1. SrTi₂Nb₂O₆ in P4/mmm: the RPA on the bulk modulus (on r²SCAN's orbitals) bulk modulus K calculated within the RPA 189 GPa
2. Mn₃Ru₄Al in Pmmm: r2SCAN absorption cross section per particle volume (C_abs/V) for a small sphere immersed in water, 400 to 700 nm 10 μm²/μm³, absorption cross section per particle volume (C_abs/V) for a small sphere immersed in water, 700 to 1350 nm 4.1 μm²/μm³
3. Cr₃Si/SiGe(110) Schottky contact: r2SCAN γ_int 1.72 J m⁻²
4. Ti₆IrAu in Pm3̄: r2SCAN electronic density of states N(E_F) with SO coupling 0.74 per eV per atom
5. NdNiGa4 in Cmcm, (010) surface: r2SCAN H adsorption energy (r2SCAN) -0.26 eV
6. Li₄Pb₃O₈ in R3̄m: r²SCAN shifted to the HSE06 gap calculated excess of the optical onset over the energy gap 0.63 eV, direct absorption onset at α = 10 μm⁻¹ 3.63 eV, α_dir(589 nm) 0.00 per μm, ideal solar cell efficiency for a 0.5 μm thick absorber with direct absorption only 3.9 %
7. NbCrC in P4/nmm: r2SCAN E_f -0.39 eV per atom
8. FeRuN₄ in P2/m, 1/1 superlattice: r2SCAN volume 8.3 A^3/atom
9. amorphous In93Sn7 oxide: r²SCAN+rVV10 (remark: a learned potential made the glass) density ρ 6.913 g/cc, modulus of elasticity 115.833 GPa, ⟨CN_cation⟩ 5.677, average distance between bonded atoms 2.161 angstrom, formation energy per atom -1.783 eV per atom
10. SrMg₂Ir₂B in P4/mmm: r2SCAN mean imaginary dielectric constant ε₂ due to interband transitions at wavelengths of 800 to 2500 nm 14
11. LaTaO₄ in P2₁/c: r2SCAN distance between the nearest tantalum and oxygen atoms 1.94 angstrom, distance between the nearest lanthanum and oxygen atoms 2.32 angstrom
12. Sr₄Zn₂SbAsBi₂ in Cm: PBEsol (remark: doubtful: the cell and its end members may not have kept one structure) E_mix (ref. Sr₂ZnAsBi and Sr₂ZnSbBi, both Cmc21) 10.85 meV per atom
13. Sc₃WO₇ in C222₁: r²SCAN+U energy above hull (E_hull) 76 meV per atom, density ρ 5.69 g/cc
14. NiPtO3 in P21/c: r²SCAN+U E_f -0.91 eV per atom
15. WTa₃ in Immm: r2SCAN average DOS within approximately ±0.4 eV of the Fermi level 1.030 states/eV per atom, max. Γ phonon freq. (computed cell) 183.1 cm^-1
16. CuCoPdO₄ in Imma: HSE06 calculated E_g^dir 1.45 eV, calculated E_g (with SOC) 1.04 eV
17. PbHfI₆ in C2/m: r²SCAN+rVV10 exfoliation energy normalised by in-plane area 13.3 meV/Å^2, E_exf 88 meV per atom, monolayer ionization potential 6.40 eV, monolayer electron affinity 4.00 eV
18. Sr5Bi2Te2S6 in P-3m1: r²SCAN with spin–orbit coupling spin splitting of the valence band 0.00 meV, valence-band spin-splitting coefficient α 0.00 eV Å, CB spin splitting 0.00 meV, CB spin-splitting coefficient α 0.00 eV Å
19. Sr₂Mg₄InSn₃ in P4̄m2: r2SCAN ε″ (interband, 3 eV) 21, ε″ (interband, 5 eV) 4.1
20. ZrSi₃C₄ in P4̄m2: PBEsol lowest zone-center optical phonon frequency (negative if imaginary) 125.1 cm^-1
21. RuIrB₂ in P6̄m2: r2SCAN average Ru Bader charge 0.05 e, average Ir Bader charge -0.30 e, average B Bader charge 0.13 e
22. orthorhombic InVO₄: HSE06 calculated band gap E_g 4.71 eV
23. La₂O₂(O₂) in C2/m, n-type carriers: HSE06 with spin–orbit coupling thermopower at 300 K for a doping level of 1e+18 cm⁻³ -522 uV/K, thermopower at 300 K for a doping level of 1e+19 cm⁻³ -326 uV/K, thermopower at 300 K for a doping level of 1e+20 cm⁻³ -148 uV/K, thermopower at 300 K for a doping level of 1e+21 cm⁻³ -49 uV/K
24. Sr₂CuF₆ in Cmce: r²SCAN shifted to the HSE06 gap refractive index extrapolated to infinite wavelength 1.45, high-frequency dielectric constant 2.10, n(589 nm) 1.45, optical birefringence (λ → ∞) 0.013, optical anisotropy Δn (589 nm) 0.014, Abbe value 100
25. Ru₃PdAl₄ in Pmmm, neutral Pd on the Al site (Pd_Al) (next to 6 Al, 2 Pd and 6 Ru), cell size N_atoms = 32: PBEsol average DOS within approximately ±0.4 eV of the Fermi level 0.527 states/eV per atom
26. ScNbIr₂Sb₂ in Pmn2₁, mobile holes (h⁺): HSE06 with spin–orbit coupling thermopower at 300 K for a doping level of 1e+18 cm⁻³ 494 uV/K, thermopower at 300 K for a doping level of 1e+19 cm⁻³ 299 uV/K, thermopower at 300 K for a doping level of 1e+20 cm⁻³ 120 uV/K, thermopower at 300 K for a doping level of 1e+21 cm⁻³ 22 uV/K
27. Bi₃SbSe₂Te₄ in Pm, -2% biaxial strain parallel to (010): GW (G₀W₀@r²SCAN) calculated band gap E_g 0.36 eV
28. NbSe₂ICl in P1̄: r²SCAN+rVV10 shifted to the HSE06 gap calculated excess of the optical onset over the energy gap 0.21 eV, direct absorption onset at α = 10 μm⁻¹ 3.05 eV, α_dir(589 nm) 1.5 per μm, ideal solar cell efficiency for a 0.5 μm thick absorber with direct absorption only 18.1 %
29. C40 TaSi2 in P6422: r²SCAN+rVV10 E_f -0.49 eV per atom; vs expt.: formation enthalpy = -119.3 kJ/mol (hexagonal)
30. TiRh₃Ge₂ in P6₃/mmc: r2SCAN principal EFG component V_zz at the Ti site -3.01 ×10²¹ V/m², Ti quadrupolar asymmetry parameter η_Q 0.00, Ti NQCC (absolute value) 18.0 MHz, highest ν_NQR(Ti) 3.85 MHz, principal EFG component V_zz at the Ge site 9.74 ×10²¹ V/m², Ge quadrupolar asymmetry parameter η_Q 0.00
31. Sr₂MgPd₂Zn in Ibam: r2SCAN spectral width of the hyperbolic regime 0.00 eV, mean imaginary dielectric constant ε₂ due to interband transitions at wavelengths of 800 to 2500 nm 37
32. Sc₃MoO₆ in R3̄: r²SCAN+U and HSE06 high-frequency dielectric constant 4.36, ionic permittivity 9.05, refraction index 2.09, n_max − n_min 0.011, reflectivity below the band gap 0.124, clamped-ion polarisability 15.2 Å³ per formula unit